Computed values

Calculations on free carriers (electrons) in Sc₂GeO₅ (space group C2/c) with r²SCAN with spin–orbit coupling yield an absolute Seebeck coefficient S(T = 600 K) at doping level N = 1e+18 cm⁻³ of -634 μV K⁻¹, an absolute Seebeck coefficient S(T = 600 K) at doping level N = 1e+19 cm⁻³ of -436 μV K⁻¹ and an absolute Seebeck coefficient S(T = 600 K) at doping level N = 1e+20 cm⁻³ of -246 μV K⁻¹.